formula & space group & method & remark & result \\
\hline
Zr2Ni2In & P4/mbm & r²SCAN & - & small-sphere absorption in water over the 400–700 nm range 12 μm²/μm³; small-sphere absorption in water over the 700–1350 nm range 4.8 μm²/μm³ \\
Zn$_{2}$La$_{3}$Ba & P4mm, no. 99 & HISS & doubtful & electronic DOS in a window of about ±0.2 eV centered on the Fermi energy 0.616 states/eV per atom \\